[DFT (r2SCAN)] LaCe2Pd2Cu2Si4 [Immm]: nearest neighbours (Cu–Si) = 2.41 Å, nearest neighbours (Pd–Si) = 2.42 Å, nearest neighbours (Si–Si) = 2.43 Å, nearest neighbours (Ce–Cu) = 3.15 Å, nearest neighbours (La–Pd) = 3.19 Å
[r2SCAN+U] F6 Fr2 Na1 Ni1 [I4/mmm]: distance to the next valence band of its spin = 0.31 eV, distance to the valence top of the other spin = 0.23 eV
[PET-OMAD-S (machine-learned potential)] Mg2Cd2SeTe3 [Fmm2]: lowest optical phonon at the zone centre (negative if imaginary) = 38.00 cm⁻¹, mean lattice thermal conductivity at 300 K = 3.960 W/(m K), mean lattice thermal conductivity at 300 K with a single isotope of each element = 4.026 W/(m K)
[r2SCAN+rVV10] CdBr2(0001) [4H polytype]/Si(110) interface, lattice match 3: work of separation = 0.192 J/m², shortest distance across = 3.69 Å, interface dipole = -0.221 eV
[r2SCAN+U] Cr1 F6 Li3 [Pna2_1]: density = 3.14 g/cm³, energy above competing phases = -13 meV/atom
[DFT (PBEsol)] As1 W1 [Cmcm]: volume = 15.6 Å³ per atom
[Boltzmann equation in r2SCAN] Ca6 Cl1 I2 N3 [P-3m1]: share of the lattice thermal conductivity that is tunnelling between modes at 300 K by the Boltzmann equation in r2SCAN = 5.17 %, ratio of the best direction's lattice thermal conductivity to the worst's at 300 K by the Boltzmann equation in r2SCAN = 3.48, lattice thermal conductivity in its worst direction at 300 K by the Boltzmann equation in r2SCAN = 1.42 W/(m K), mean width of the phonons, as a share of their frequency, at 300 K by the Boltzmann equation in r2SCAN = 2.94 %, mean lattice thermal conductivity at 300 K by the Boltzmann equation in r2SCAN = 3.78 W/(m K), mean lattice thermal conductivity in r2SCAN at 300 K in grains of 20 nm = 2.3 W/(m K)
[DFT (PBEsol)] Nb1 Rh6 V1 [P4/mmm]: volume = 13.7 Å³ per atom
[DFT (r2SCAN)] LaHgO2Br [P21/m]: electrons per atom (filled shells, O 2p) = 4.9, band centre from the valence band top (filled shells, O 2p) = -1.79 eV, electrons per atom (filled shells, Br 4p) = 5.5, band centre from the valence band top (filled shells, Br 4p) = -1.29 eV
[r2SCAN+U and HSE06] beta-CrAsO4: static dielectric constant = 8.8
[DFT (r2SCAN)] Co1 La2 Mg4 Pd1 [Amm2]: elastic constant (C44) = 26.0 GPa, elastic constant (C55) = 29.0 GPa, elastic constant (C66) = 49.1 GPa
[DFT (r2SCAN)] Bi1 O6 Pb1 Pt1 [P312]: lowest optical phonon at the zone centre (negative if imaginary) = 71.55 cm⁻¹
[hybrid DFT (HSE06)] Cu1 K2 N6 O12 Sr1 [Fmmm]: calculated band gap = 2.84 eV
[hybrid DFT (HSE06)] K3 O8 P2 Yb1 [C2/m]: calculated band gap = 4.46 eV
[r2SCAN+U shifted to the HSE06 gap] MnAsO4·H2O [C2/c]: onset of direct absorption at 1 per μm = 3.95 eV, calculated onset above band gap = 0.14 eV, onset of direct absorption at 10 per μm = 4.85 eV, direct absorption at 589 nm = 0.00 per μm, efficiency of an ideal solar cell 0.5 μm thick by direct absorption = 0.1 %
[r2SCAN+rVV10] C8H20F4O4Te [P2_1]: electrons per atom (filled shells, C 2p) = 2.9, band centre from the valence band top (filled shells, C 2p) = -4.70 eV, electrons per atom (filled shells, H 1s) = 0.8, band centre from the valence band top (filled shells, H 1s) = -5.10 eV, electrons per atom (filled shells, O 2p) = 4.5, band centre from the valence band top (filled shells, O 2p) = -3.41 eV